First-principles data

intermetallic CaScAu<sub>2</sub>Pb<sub>2</sub> (P-3m1)
functional: HSE
remark: without LO-TO splitting
highest-frequency Γ mode without LO–TO splitting: 199 cm-1

PtVS<sub>2</sub> (platinum vanadium sulfide) (R-3m)
functional: HSE
largest sphere-integrated V moment magnitude: 1.32 μ_B

SnGe<sub>3</sub>SSe<sub>3</sub> (Cm)
functional: BLYP
calculated minimum direct band gap: 0.213 eV

scandium monogermanide (Cmcm)
functional: r²SCAN
intraband plasma frequency: 4.01 eV
r.m.s. Fermi speed: 5.00 ×10⁵ m/s
bulk resistivity × electron mean free path: 15.8 ×10⁻¹⁶ Ω m²
smallest principal plasma frequency: 2.29 eV
maximum plasma frequency: 5.79 eV
resistivity scaling figure of merit ρλ for the best axis: 7.36 ×10⁻¹⁶ Ω m²